LaYPd<sub>4</sub>Ge<sub>2</sub> in No. 187
functional: r2SCAN
electric field gradient V<sub>zz</sub> at Ge: 6.44 ×10²¹ V/m²
germanium electric field gradient (EFG) asymmetry parameter: 0.00
magnitude of the Ge quadrupole coupling constant: 30.5 MHz
highest-frequency Ge NQR line: 5.09 MHz

melt-quenched amorphous Hf-Y-O (cation ratio Hf:Y = 89:11)
functional: r2SCAN+rVV10
remark: a learned potential made the glass
electronic dielectric constant: 4.39
relative permittivity ε<sub>r</sub> (static): 20.9

NiWSe<sub>4</sub> in No. 13
functional: TPSS
calculated band-gap energy: 0.0 eV

MoMn<sub>3</sub>B<sub>4</sub> in No. 6
functional: r2SCAN
elastic stiffness constant C<sub>46</sub>: -13.4 GPa

Li<sub>2</sub>H<sub>4</sub>O<sub>2</sub>BrI in No. 25, uniaxial [001] strain of +0.5%
functional: r2SCAN+D3(BJ)
calculated minimum direct band gap: 4.499 eV

Ti<sub>3</sub>SnO<sub>8</sub> in No. 71
functional: B3LYP
formation energy per atom: -2.9 eV per atom

ordered Mg<sub>0.25</sub>Zn<sub>0.75</sub>Se in No. 215, with the lattice vectors of MgZn<sub>3</sub>S<sub>4</sub>
functional: r2SCAN
remark: doubtful: two programs disagree under PBEsol
lowest zone-center optical phonon frequency (negative if imaginary): 43.45 cm-1

CaAgAsO<sub>4</sub> in No. 63, T = 300 K
functional: r2SCAN
lattice thermal conductivity: 2.9 W/(m K)
lattice thermal conductivity κ<sub>l</sub> in the absence of isotopic disorder: 2.9 W/(m K)
lattice thermal conductivity at a grain size of 100 nm: 2.5 W/(m K)
lattice thermal diffusivity α<sub>L</sub>: 1.3 mm²/s
constant-volume heat capacity: 2.34 MJ/(m³ K)
mode-heat-capacity-weighted average anharmonic linewidth as a percentage of frequency: 4.1

amorphous Al76Hf24 oxide
functional: r2SCAN+rVV10
remark: a learned potential made the glass
isochoric specific heat capacity from harmonic phonons at 500 K: 0.621 J g⁻¹ K⁻¹
isochoric specific heat capacity from harmonic phonons at 600 K: 0.651 J g⁻¹ K⁻¹

Bi<sub>15</sub>MoAs<sub>8</sub>S<sub>12</sub> in No. 156
functional: r2SCAN+rVV10
incompressibility: 42 GPa

Cs3Mg2PuBr9 in P-3m1
functional: r2SCAN+U
electric field gradient V<sub>zz</sub> at Mg: 0.049 ×10²¹ V/m²
magnesium electric field gradient (EFG) asymmetry parameter: 0.15
magnitude of the Mg quadrupole coupling constant: 0.238 MHz
highest-frequency Mg NQR line: 0.071 MHz

ZnAlAsS in No. 160, temperature: 900, bands: hse06, doping: 20
functional: Boltzmann transport with scattering in proportion to the density of states (r2SCAN's bands fitted to HSE06's, with spin-orbit coupling)
thermoelectric power for 10²⁰ electrons/cm³ at 900 K assuming a relaxation time inversely proportional to the density of states: -28 μV/K
thermoelectric power for 10²⁰ holes/cm³ at 900 K in the DOS scattering model: 152 μV/K